1. tetragonal ZnCdSr (#129): DFT (r2SCAN) lowest zone-centre optic mode frequency (negative when imaginary) 69.80 cm⁻¹
2. P-3m1 MgAl2C2(0001) on Pnma LaBO3(011): r2SCAN+rVV10 work of separation W$_{sep}$ 0.896 J/m^2, shortest interfacial contact distance 1.90 Å, potential step due to the interface dipole 3.19 eV
3. (31-2) monoclinic Bi$_{2}$Ca$_{2}$O$_{7}$ surface (#15): DFT (r2SCAN) (remark: may be polar) surface energy per unit area 0.99 J/m^2
4. tetragonal Rh$_{2}$NbMg (#139): DFT (r2SCAN) (remark: metallic, and in good metals electrons carry most of the heat) bulk-to-shear modulus ratio 2.61, v$_{l}$ 5.75 km s⁻¹, transverse wave speed c$_{T}$ 2.90 km s⁻¹, mean sound velocity v$_{m}$ 3.25 km s⁻¹, Debye temperature T$_{D}$ 390 K, amorphous limit of the lattice thermal conductivity 1.0 W/mK
5. monoclinic Al$_{10}$Si$_{2}$O$_{19}$ (#6): DFT (r2SCAN) (remark: without LO-TO splitting) highest optical phonon frequency at Γ 1074 cm⁻¹
6. C12H11CuIN3S2 (P-1): r2SCAN+rVV10 nearest-neighbour bond length d(C–H) 1.08 Å, nearest-neighbour bond length d(C–N) 1.16 Å, C–C nearest-neighbor distance 1.38 Å, nearest-neighbour bond length d(C–S) 1.77 Å, nearest-neighbour bond length d(Cu–N) 2.01 Å, nearest-neighbour bond length d(Cu–I) 2.62 Å
7. In3GaTe4 (I-42m): G0W0@r2SCAN band narrowing at E$_{F}$ from r2SCAN to G0W0 -18 %, r2SCAN+G0W0 occupied QP bandwidth 7.23 eV, G0W0 quasiparticle weight at the Fermi level (r2SCAN starting point) 0.773
8. trigonal ScCuS$_{2}$ (#156), magnesium substituting for scandium, in the growth limit that most favours this defect: r2SCAN with HSE06 band edges defect formation energy of the 0 charge state for E$_{F}$ at the valence band edge 0.83 eV, defect formation energy of the -1 charge state for E$_{F}$ at the valence band edge 0.87 eV
9. tetragonal NbCu$_{2}$AgSe$_{4}$ (#111), gadolinium substituting for silver: DD-RSH-CAM (remark: 4f levels left out) (+2/+1) level relative to the valence band maximum 0.87 eV, (+2/+1) level's depth below the conduction band minimum 1.59 eV, (+1/0) level relative to the valence band maximum 1.46 eV, (+1/0) level's depth below the conduction band minimum 1.00 eV, (0/-1) level relative to the valence band maximum 2.31 eV, (0/-1) level's depth below the conduction band minimum 0.16 eV
10. trigonal Sc$_{2}$GeSb$_{2}$Te$_{7}$ (#164), biaxial ε$_{∥}$ = +1%, (0001) plane: r2SCAN+rVV10 lowest zone-centre optic mode frequency (negative when imaginary) 14.02 cm⁻¹
11. Mg6GeO8 (Fm-3m), at 12 GPa: TPSS volume 9.3 Å³/atom
12. orthorhombic Ga$_{2}$Ru (#70), aluminum substituting for gallium, in the growth limit that most favours this defect: r2SCAN with HSE06 band edges defect formation energy of the 0 charge state for E$_{F}$ at the valence band edge 0.00 eV
13. orthorhombic ordered Ga$_{0.5}$Al$_{0.5}$P$_{0.75}$Sb$_{0.25}$ (#35): GFN1-xTB (tight binding) volume 22.9 Å³/atom
14. CaIn2As2 (P63/mmc): DFT-PBEsol shear modulus (VRH average) 31.34 GPa, VRH Young's modulus 78.20 GPa, c$_{11}$ 97.52 GPa, c$_{12}$ 28.27 GPa, c$_{13}$ 30.17 GPa, c$_{33}$ 92.51 GPa
15. Hf3VS8 (P2/m), neutral S vacancy (site 2 of 4), 24-atom cell, from the pure elements: HSE06+D3(BJ) (remark: doubtful: it includes the strain energy of another functional's geometry) E$_{form}$ 4.38 eV
16. TiSn7O16 (Immm), Al on Sn's site, site 4i at 0 0 0.25: hybrid DFT (HSE06) (+1/0) level relative to the valence band maximum 0.50 eV, (+1/0) level's depth below the conduction band minimum 2.89 eV, (0/-1) level relative to the valence band maximum 0.52 eV, (0/-1) level's depth below the conduction band minimum 2.87 eV